Rb3La2HoTe6 (space group C2/m, monoclinic) was studied in r2SCAN+rVV10 (remark: 4f levels left out), where its calculated energy band gap equals 1.84 eV.